C17H19MnO2 (P-1, #2) / r²SCAN+rVV10 / total magnetic moment: 0.00 μB/formula unit
VTiN (P4/nmm, #129) / r2SCAN meta-GGA / total magnetic moment: 0.00 μB/formula unit
TaTiCuO5 (Pnma, #62) / r2SCAN meta-GGA / total magnetic moment: 0.00 μB per formula unit
Al5Mn3 (P4/mmm, #123) / r2SCAN meta-GGA / net magnetic moment: 0.00 μB per formula unit
Ru16AlCa7O48 (Cm, #8) / r2SCAN meta-GGA (remark: the magnetic order is undecided) / net magnetisation: 11.00 μB per formula unit
La2CrO4 (I4/mmm) / GGA-PBEsol (remark: other calculations of this phase find no net moment) / magnetic moment: 2.38 μB/formula unit
HfICl (C2/m) / r²SCAN+rVV10 / total spin moment per formula unit: 0.00 μB
YTlTeSe (P2_1/m, #11) / r²SCAN+rVV10 / net magnetisation: 0.00 μB per formula unit